Simulation summary

Within r²SCAN, Hf3Co4Sb3 (P3m1) (remark: the magnetic order is undecided) is found to have a net moment of 3.0 μB/formula unit. K2TiH6 (P-62m) was studied in r²SCAN+rVV10, where its net moment equals 0.00 μB/formula unit. Within r²SCAN+SOC, Ba2ErNbO6 (Fm-3m) (remark: other calculations of this phase find no net moment) is found to have a net moment of 2.95 μB/formula unit. SrMgAu5 (I-4m2) was studied in r²SCAN, where its net moment equals 0.00 μB/formula unit.